DFT results

formula  space group  functional  result
WTl4O5  I4/m, no. 87  r2SCAN shifted to the HSE06 gap  n_o(589 nm) 2.88; refractive index n in the crystallographic c direction at λ = 589 nm 2.90
C14H16N2NiO6  P21/c, no. 14  r2SCAN+rVV10 shifted to the HSE06 gap  refractive index n in the crystallographic c direction at λ = 589 nm 1.60; refractive index n at 589 nm for polarisation normal to (100) 1.83; refractive index n_b at 589 nm 1.86
YScO4  Cm, no. 8  r2SCAN shifted to the HSE06 gap  refractive index n_b at 589 nm 1.93; refractive index (589 nm, 29° from c) 1.93; refractive index at 589 nm for light polarized at 23° to a 2.10
Ag2NiMn2S6  C2/m  r2SCAN shifted to the HSE06 gap  refractive index n_b at 589 nm 2.27; refractive index at 589 nm for light polarized at 6° to a 3.04; index of refraction at 589 nm almost perpendicular to the ab-plane 3.82
RuLiCs2H6  P-3m1, no. 164  r2SCAN shifted to the HSE06 gap  n_o(589 nm) 1.80; refractive index n in the crystallographic c direction at λ = 589 nm 1.82
KAlWO5  C2/c  r2SCAN shifted to the HSE06 gap  index of refraction at 589 nm approximately perpendicular to the bc-plane 2.05; refractive index n_b at 589 nm 2.06; refractive index (589 nm, 3° from c) 2.12
CuBr2·4H2O  P21/c, no. 14  r2SCAN+rVV10 shifted to the HSE06 gap  index of refraction at 589 nm almost perpendicular to the ab-plane 1.65; refractive index at 589 nm for light polarized at 4° to a 1.86; refractive index n_b at 589 nm 1.97
CuFrCl3  C2/c, no. 15  r2SCAN+rVV10 shifted to the HSE06 gap  refractive index at 589 nm for light polarized at 35° to a 1.81; refractive index n_b at 589 nm 1.90; refractive index (589 nm, 39° from c) 1.97
ZnLaRbSe3  Cmcm, no. 63  r2SCAN+rVV10 shifted to the HSE06 gap  refractive index for 589 nm light polarised parallel to the a-axis 2.46; refractive index n_b at 589 nm 2.31; refractive index n in the crystallographic c direction at λ = 589 nm 2.47
MnKRbS3  P-1, no. 2  r2SCAN+rVV10 shifted to the HSE06 gap  n(589 nm) at 28° from the b axis 1.79; refractive index at 589 nm for light polarized at 8° to a 2.10; refractive index (589 nm, 23° from c) 3.11
LiTl2PdF6  I4/mmm  r2SCAN shifted to the HSE06 gap  n_o(589 nm) 2.00; refractive index n in the crystallographic c direction at λ = 589 nm 1.93
CsAlSe2O8  C2/m, no. 12  r2SCAN shifted to the HSE06 gap  refractive index n_b at 589 nm 1.65; refractive index at 589 nm for light polarized at 6° to a 1.65; index of refraction at 589 nm almost perpendicular to the ab-plane 1.68